Calculated properties

compound; space group; method; result
HgZn3S3Te; R3m; r2SCAN; "unit cell volume (hexagonal axes, 24 atoms) 553.0 Å³; volume per atom 23.04 Å³"
AgAl4; I4/mmm; PBEsol; "unit cell volume 162.1 Å³; number of formula units Z 2; volume per atom 16.21 Å³"